Compound & Space group & Functional & Result \\
\hline
ScZr$_{2}$Rh$_{4}$Zn & R$\bar{3}$m, rhombohedral & DFT (PBEsol) & unit cell volume (hexagonal axes) 382.5 Å³; number of atoms in the cell 24; volume per atom 15.94 Å³ \\
double perovskite LiSr$_{2}$ReO$_{6}$ & Fm$\bar{3}$m, cubic & DFT (r2SCAN) & unit cell volume (40 atoms) 483.3 Å³ \\
KRuO$_{3}$ & P2$_{1}$/c, monoclinic & DFT (PBEsol) & unit cell volume 392.6 Å³; number of formula units Z 4 \\
SbSiTe4 & P-1 & r2SCAN+rVV10 & unit cell volume 1202 Å³; number of formula units Z 6 \\
Mg$_{5}$HgIn$_{3}$Al & P4mm, tetragonal & DFT (r2SCAN) & unit cell volume 215.7 Å³; number of atoms in the cell 10 \\
GaAl$_{3}$P$_{3}$As & Pmm2, orthorhombic & GFN1-xTB (tight binding) & unit cell volume 173.3 Å³; number of atoms in the cell 8 \\
Cu$_{2}$SeO$_{6}$ & P$\bar{1}$, triclinic & r2SCAN+rVV10 & unit cell volume 204.3 Å³; number of atoms in the cell 18 \\
Ag2CuSiTe4 & I-42m & hybrid DFT (HSE06) & unit cell volume (16 atoms) 462.2 Å³ \\
CdMgSe$_{2}$ & P4/mmm, tetragonal & DFT (r2SCAN) & unit cell volume 87.66 Å³; number of formula units Z 1; volume per atom 21.92 Å³ \\
LiCu$_{4}$B$_{10}$C$_{10}$N$_{10}$I$_{5}$ & P1, triclinic & r2SCAN+rVV10 & unit cell volume (Z = 2) 1118 Å³ \\
SnCdTe$_{2}$ & P3m1, trigonal & rVV10 & unit cell volume 304.2 Å³; number of formula units Z 2 \\
K2Au3Te3 & R32 & DFT (r2SCAN) & unit cell volume (hexagonal axes, 24 atoms) 853.9 Å³; volume per atom 35.58 Å³ \\
SrMnO$_{2}$(SO$_{4}$) & P$\bar{1}$, triclinic & r2SCAN+U & unit cell volume 221.8 Å³; number of atoms in the cell 18 \\
Na$_{2}$CdSe$_{2}$O$_{6}$ & R$\bar{3}$m, rhombohedral & DFT (PBE) & unit cell volume (hexagonal axes, 33 atoms) 511.5 Å³ \\
LiCuZnSiS$_{4}$ & Pc, monoclinic & DFT (r2SCAN) & unit cell volume 296.6 Å³; number of formula units Z 2; volume per atom 18.54 Å³ \\
K2CuIrH6 & P-3m1 & hybrid DFT (HSE06) & unit cell volume 142.1 Å³; number of atoms in the cell 10 \\